DFT results

Crystal; Symmetry; Method; Unit cell volume (32 atoms) [Å³]
Sr₅Ni₂Bi; I4/mcm, tetragonal; r2SCAN; 1062